DFT results

| compound | symmetry | case | theory | remark | result |
|---|---|---|---|---|---|
| RaNpS3 | Pnma | - | r2SCAN+rVV10 | - | E_VBM − E_VBM(opposite spin) 0.77 eV; absolute difference between majority- and minority-spin CBM energies 0.97 eV |
| hexagonal Co2Ni2GaSb | P-6m2 | constrained to the Co2Au2GaSb lattice | DFT (r2SCAN) | - | electronic density of states near the Fermi level (within about 0.2 eV) 0.768 states/eV per atom; spin polarisation of the electronic states near the Fermi level -56.08 %; highest spin magnetic moment among all atomic sites 1.539 μ_B |
| (111) monoclinic CrPS4 surface | C2/m | S termination above S and Cr, from the bulk band edges | hybrid DFT (HSE06) | - | conduction band minimum below the vacuum level 4.22 eV |
| trigonal ScSiTe3 | P-31m | silicon vacancy (V_Si), at the allowed chemical potentials that minimize its formation energy | r2SCAN+rVV10 with HSE06 band edges | further charges may be stable | defect formation energy ΔHD,q (q = +2, EF = EV) 1.04 eV; defect formation energy ΔHD,q (q = +1, EF = EV) 1.29 eV; defect formation energy ΔHD,q (q = 0, EF = EV) 1.76 eV; defect formation energy ΔHD,q (q = -1, EF = EV) 2.46 eV; defect formation energy ΔHD,q (q = -2, EF = EV) 3.11 eV |
| tetragonal AgIn3P2Te2 | P-4m2 | - | r2SCAN+rVV10 | - | Pugh ratio (K/G) 2.80; longitudinal wave velocity 3.89 km s⁻¹; shear wave velocity 1.91 km s⁻¹; average acoustic velocity 2.15 km s⁻¹; Debye temp. 208 K; amorphous limit of the lattice thermal conductivity 0.45 W/m·K |
| K2Ca2BiAs | P4mm | -0.75% biaxial strain in the (001) plane | DFT (PBEsol) | without LO-TO splitting | highest phonon wavenumber at q = 0 (without LO–TO splitting) 210 1/cm |
| tetragonal BaAgAl6 | P4/mmm | - | DFT (r2SCAN) | - | occupation n_5p per Ba atom 5.9; centroid of the occupied Ba 5p PDOS (EF = 0) -13.44 eV; occupation n_4d per Ag atom 9.7; centroid of the occupied Ag 4d PDOS (EF = 0) -6.26 eV; occupation n_3p per Al atom 2.3; centroid of the occupied Al 3p PDOS (EF = 0) -3.05 eV |
| tetragonal Ba2IrScO6 | I4/mmm | - | TM | - | electronic density of states near the Fermi level (within about 0.4 eV) 0.354 states/eV per atom; spin polarisation of the electronic states near the Fermi level -49.73 %; highest spin magnetic moment among all atomic sites 1.096 μ_B |